Computed values

According to PET-OMat-S (machine-learned potential), In₂NP in P3m1 (P3m1 order with 12% unlike pairs) has an energy relative to the P3m1 order with 25% unlike pairs of -7.082 meV/atom.